DFT results

yttrium nitride [P6_3/mmc] by r2SCAN => 4d-projected electron count per Y site in the occupied bands 1.4, centroid of the occupied Y 4d PDOS (E_VBM = 0) -1.96 eV, 2p-projected electron count per N site in the occupied bands 4.2, centroid of the occupied N 2p PDOS (E_VBM = 0) -1.76 eV
Ba2AgAl2 [C2/c] by r2SCAN => 5p-projected electron count per Ba site in the occupied bands 6.0, occupied Ba 5p band center relative to the Fermi level -14.25 eV, 4d-projected electron count per Ag site in the occupied bands 9.8, occupied Ag 4d band center relative to the Fermi level -5.21 eV, 3p-projected electron count per Al site in the occupied bands 2.9, occupied Al 3p band center relative to the Fermi level -1.89 eV
Sr2Ni(SeO3)2Cl2 [P2_1/c] by r2SCAN+U => 2p-projected electron count per O site in the occupied bands 5.0, centroid of the occupied O 2p PDOS (E_VBM = 0) -2.64 eV
LaCu4Al2 [I4/mmm] by r2SCAN => 5d-projected electron count per La site in the occupied bands 2.7, occupied La 5d band center relative to the Fermi level -2.76 eV, 4f-projected electron count per La site in the occupied bands 0.2, occupied La 4f band center relative to the Fermi level -2.29 eV, 3d-projected electron count per Cu site in the occupied bands 9.7, occupied Cu 3d band center relative to the Fermi level -3.37 eV
TlCuO [I-4m2] by r2SCAN => 6s-projected electron count per Tl site in the occupied bands 1.7, centroid of the occupied Tl 6s PDOS (E_VBM = 0) -4.64 eV, 6p-projected electron count per Tl site in the occupied bands 1.0, centroid of the occupied Tl 6p PDOS (E_VBM = 0) -3.44 eV, 3d-projected electron count per Cu site in the occupied bands 9.6, centroid of the occupied Cu 3d PDOS (E_VBM = 0) -1.86 eV
C11H11CdN3O8 [P-1] by r2SCAN+rVV10 => 4d-projected electron count per Cd site in the occupied bands 10, centroid of the occupied Cd 4d PDOS (E_VBM = 0) -6.37 eV, 2p-projected electron count per C site in the occupied bands 2.6, centroid of the occupied C 2p PDOS (E_VBM = 0) -5.16 eV, 2p-projected electron count per O site in the occupied bands 4.7, centroid of the occupied O 2p PDOS (E_VBM = 0) -3.62 eV
Nd5Ge3C [P6_3/mcm] by r2SCAN => 5d-projected electron count per Nd site in the occupied bands 2.0, 4s-projected electron count per Ge site in the occupied bands 1.4, occupied Ge 4s band center relative to the Fermi level -7.64 eV, 4p-projected electron count per Ge site in the occupied bands 3.1, occupied Ge 4p band center relative to the Fermi level -1.40 eV, 2p-projected electron count per C site in the occupied bands 3.1
Ba5AgAu2 [I4/mcm] by r2SCAN => 5p-projected electron count per Ba site in the occupied bands 6.0, occupied Ba 5p band center relative to the Fermi level -14.59 eV, 4d-projected electron count per Ag site in the occupied bands 9.9, occupied Ag 4d band center relative to the Fermi level -4.63 eV, 5d-projected electron count per Au site in the occupied bands 9.8, occupied Au 5d band center relative to the Fermi level -4.73 eV
CaPt4In6 [I-42m] by r2SCAN => 5d-projected electron count per Pt site in the occupied bands 9.0, occupied Pt 5d band center relative to the Fermi level -3.33 eV, 5s-projected electron count per In site in the occupied bands 1.2, occupied In 5s band center relative to the Fermi level -5.51 eV, 5p-projected electron count per In site in the occupied bands 2.0, occupied In 5p band center relative to the Fermi level -3.11 eV
CuGaRhO4 [Imma] by r2SCAN+U => 3d-projected electron count per Cu site in the occupied bands 9.3, centroid of the occupied Cu 3d PDOS (E_VBM = 0) -3.58 eV, 4s-projected electron count per Ga site in the occupied bands 0.5, centroid of the occupied Ga 4s PDOS (E_VBM = 0) -6.47 eV, 4p-projected electron count per Ga site in the occupied bands 0.7, centroid of the occupied Ga 4p PDOS (E_VBM = 0) -5.21 eV
Pd6Sb2As [P-62m] by r2SCAN => 4s-projected electron count per As site in the occupied bands 1.7, occupied As 4s band center relative to the Fermi level -11.93 eV, 4p-projected electron count per As site in the occupied bands 3.5, occupied As 4p band center relative to the Fermi level -4.88 eV
Sr2CrAmO6 [P2_1/c] by r2SCAN+U => 2p-projected electron count per O site in the occupied bands 4.9, centroid of the occupied O 2p PDOS (E_VBM = 0) -2.96 eV